Simulation summary

According to PBE+U, RbK2FeF6 (P21/c) has a volume of the conventional unit cell of 365.6 Å³, a number of atoms in the cell of 20 and a volume per atom of 18.28 Å³.